Calculated properties

FePdNi in #187 by r2SCAN+rVV10 (remark: doubtful: it includes the strain energy of another functional's geometry) -> energy relative to the C2/m structure 60.88 meV/atom